Pt8La3Sr [R3m]; DFT (r2SCAN); net magnetic moment 0.00 μB/atom
CoRh5 [P-3m1], +1% biaxial (0001) strain at constant perpendicular cell length; DFT (PBEsol); net magnetic moment 0.32 μB/atom
MnCuYO4 [P2/m]; r2SCAN+U; net magnetic moment 0.00 μB/atom
Y8Pd2Zn [C2/m]; DFT (r2SCAN); net magnetic moment 0.04 μB/atom
Cu2LaO4 [I41/a]; HISS; net magnetic moment 0.14 μB/atom
RuNi4Co [C2/m]; DFT (r2SCAN); net magnetic moment 1.07 μB/atom
BaCuC2O6 [P-1]; DFT (r2SCAN); net magnetic moment 0.00 μB/atom
(100) EuFCl surface [P4/nmm], thickness t = 8.0 Å; HSEsol; net magnetic moment 2.33 μB/atom